Calculated properties

We ran PBE+U on KNaCrF6 in P6_3mc (remark: another spin order may be lower) and found that its magnetic moment is 2.00 μB per formula unit.

We ran r²SCAN on Na32PdO15 in P4/mmm and found that its net moment per formula unit is 0.00 μB.